Crystal, Symmetry, Method, Result
CoFe2Ni, P4/mmm, PBEsol, conventional cell volume 131.7 Å³; number of formula units Z 3
B2MoNb, Amm2, mBEEF, conventional cell volume (8 atoms) 85.27 Å³
Ag3Al2InSe6, I2_12_12_1, MACE-MPA-0 (machine-learned potential), conventional cell volume 1277 Å³; number of atoms in the cell 48
body-centered cubic Ag3O4P, -, HSE06, conventional cell volume 223.7 Å³; number of atoms in the cell 16
GaMgNi2, P4/mmm, PET-OMat-S (machine-learned potential), conventional cell volume (Z = 1) 51.71 Å³
PbLaO2Cl, P21/m, r²SCAN, conventional cell volume (10 atoms) 227.2 Å³; volume per atom 22.72 Å³
N8Na4Np3Tc, R-3m, r²SCAN, "conventional cell volume (hexagonal axes, 48 atoms) 659.0 Å³"
W2Pt, I4/mcm, PBEsol, conventional cell volume (12 atoms) 193.0 Å³
ordered Sn1.5Ge0.5C, P3m1, MACE-MPA-0 (machine-learned potential), conventional cell volume (12 atoms) 240.0 Å³; volume per atom 20.00 Å³
NaSbTe2, Fdd2, PET-OMat-S (machine-learned potential), conventional cell volume 1080 Å³; number of formula units Z 8
NiRu3Si8, Pm-3m, PBE, conventional cell volume 176.7 Å³; number of formula units Z 1; volume per atom 14.73 Å³
Ag2AuIn, I4/mmm, optB86b-vdW, conventional cell volume (8 atoms) 146.4 Å³
SPF3, Pnma, r2SCAN+D3(BJ), conventional cell volume (Z = 4) 362.7 Å³; volume per atom 18.13 Å³
Al6Sn5, R-3c, r²SCAN, "conventional cell volume (hexagonal axes, Z = 6) 1659 Å³"
InBrI2, P-1, r2SCAN+D3(BJ)+SOC, conventional cell volume (Z = 2) 338.0 Å³; volume per atom 42.26 Å³
Hf2OZr, P6_3/mmc, r²SCAN, conventional cell volume (8 atoms) 140.5 Å³
NbNi2Se3, P2_1/m, r2SCAN+rVV10, conventional cell volume (12 atoms) 230.3 Å³
B3FePd10, Fm-3m, r²SCAN, conventional cell volume (Z = 8) 1488 Å³
Bi2Ge2As2Se3, P-3m1, r2SCAN+D4, conventional cell volume 241.4 Å³; number of atoms in the cell 9; volume per atom 26.82 Å³
EuGdMg2, P4/mmm, r²SCAN, conventional cell volume (Z = 1) 121.1 Å³
α-Si2W, -, r2SCAN+rVV10, conventional cell volume (6 atoms) 80.10 Å³
CdO8Sn7, Pmm2, LDA, conventional cell volume (16 atoms) 266.7 Å³
hexagonal InO3Y, P6_3cm, r2SCAN+rVV10, conventional cell volume (30 atoms) 417.0 Å³; volume per atom 13.90 Å³
O3PbZn, R32, HSE06, "conventional cell volume (hexagonal axes, Z = 6) 368.3 Å³"